First-principles data

We ran PET-OMat-S (machine-learned potential) on orthorhombic Ca$_{3}$VN$_{3}$ (calcium vanadium nitride) (space group Cmcm) and found that its volume of the conventional unit cell (28 atoms) is 450.4 Å³ and its volume per atom is 16.08 Å³.

We ran DFT-r2SCAN on monoclinic U-Ni-Ga compound U$_{4}$Ni$_{11}$Ga$_{20}$ (space group C2/m) and found that its volume of the conventional unit cell is 1060 Å³ and its number of atoms in the cell is 70.

When tetragonal SrPbO$_{3}$ (strontium lead oxide) (space group I4/mcm) is calculated with DFT-PBEsol, the volume of the conventional unit cell (20 atoms) is 293.2 Å³.

When tetragonal Ta$_{2}$NiSi$_{2}$ (tantalum nickel silicide) (space group P4/mbm) is calculated with optB88-vdW, the volume of the conventional unit cell (10 atoms) is 144.9 Å³.